Simulation summary

| Compound | Space group | Functional | Remark | Result |
|---|---|---|---|---|
| La2NiOsO6 | R-3 | DFT-r2SCAN | - | unit cell volume (hexagonal axes) 367.8 Å³; number of atoms in the cell 30 |
| Dy4BIBr4 | C2/m | r2SCAN+rVV10 | - | unit cell volume 556.4 Å³; number of atoms in the cell 20 |
| VCu | Cmmm | DFT-r2SCAN | - | cell volume V (Z = 12) 296.2 Å³ |
| Sn(OH)Br | P3 | r2SCAN+rVV10 | - | conventional cell volume 230.6 Å³; number of atoms in the cell 12; volume per atom 19.22 Å³ |
| RuPd3Si3Ge | Pm | DFT-r2SCAN | - | unit cell volume (8 atoms) 117.6 Å³ |
| Y2LuHf3Ir6 | Immm | DFT-HSE06 | - | cell volume V (Z = 2) 438.8 Å³; volume per atom 18.28 Å³ |
| Zr2PtSi2 | Immm | PET-OMat-S (machine-learned potential) | - | unit-cell volume 171.2 Å³; number of atoms in the cell 10 |
| Sc2TiNbO7 | Cm | PET-OMat-S (machine-learned potential) | - | volume of the unit cell 306.4 Å³; number of formula units Z 2 |
| Bi4O3Te3 | R3m | r2SCAN+D3(BJ) | - | unit cell volume (hexagonal axes, 30 atoms) 725.7 Å³ |
| Rb2YBiS4 | P2/m | DFT-r2SCAN | - | conventional cell volume 225.2 Å³; number of formula units Z 1 |
| BiFeO3 (bismuth ferrite) | R-3c | DFT-PBEsol | doubtful | unit cell volume (hexagonal axes, Z = 6) 334.5 Å³ |
| Pb2Sb2O5 | P-3m1 | rev-vdW-DF2 | - | unit cell volume 149.7 Å³; number of atoms in the cell 9 |